LaPtAlO6 [P312] by PBEsol -> unit cell volume (Z = 1) 115.1 Å³
K2BiNpS4 [P2/m] by r2SCAN+rVV10 -> unit cell volume 215.8 Å³, number of atoms in the cell 8, volume per atom 26.98 Å³
TaAlSn [Imma] by WC -> unit cell volume 270.9 Å³, number of atoms in the cell 12, volume per atom 22.57 Å³
SnCO2Cl [C2/m] by PBEsol -> volume of the conventional unit cell 340.4 Å³, number of atoms in the cell 20
cubic Cu2O(SeO3) by r2SCAN+U -> cell volume V (Z = 8) 714.0 Å³
BaPt2In2 [I4/mmm] by optPBE-vdW -> unit cell volume (Z = 2) 251.7 Å³
BiTaTe4 [Pmn2_1] by PBEsol -> unit cell volume 368.7 Å³, number of atoms in the cell 12, volume per atom 30.72 Å³
In12Ga11Si2P23 [P3m1] by r2SCANh -> cell volume V (48 atoms) 1098 Å³
Cu4CdHgBr8 [Amm2] by PBEsol -> unit cell volume 737.0 Å³, number of atoms in the cell 28
SnCdSSe [P2/m] by PET-OMAD-S (machine-learned potential) -> volume of the unit cell (Z = 2) 184.1 Å³
BiRuTaO7 [P2_1] by r2SCAN+rVV10 -> cell volume (Z = 8) 1022 Å³
ErRhGa [Pnma] by r2SCAN -> cell volume 219.6 Å³, number of formula units Z 4
Cr2W3O12 [R-3] by r2SCAN+U -> conventional cell volume (hexagonal axes, Z = 6) 1737 Å³
LaY2RhPd2Sn3 [Amm2] by r2SCAN -> unit cell volume 400.8 Å³, number of formula units Z 2
CsK2P2 [C2/m] by r2SCAN+rVV10 -> cell volume V (Z = 8) 1229 Å³
FeIn3 [P42/mnm] by PET-OMat-S (machine-learned potential) -> cell volume (16 atoms) 339.8 Å³, volume per atom 21.23 Å³